Calculated properties

SnAs2Se4 (space group Cmcm)
functional: DFT-r2SCAN
DOS at E_F with SOC: 0.007 per eV per atom